magnesium tin nitride [P3m1] by DFT-LDA => unit cell volume 54.65 Å³, number of atoms in the cell 4, volume per atom 13.66 Å³
Zr2GeTe [P6_3/mmc] by r2SCAN meta-GGA => unit cell volume 181.5 Å³, number of atoms in the cell 8
HfCuP2 [P4/nmm] by r2SCAN meta-GGA => volume of the unit cell (Z = 2) 118.2 Å³
hexagonal gallium(III) nitride by GFN1-xTB (tight binding) => conventional cell volume (4 atoms) 51.84 Å³, volume per atom 12.96 Å³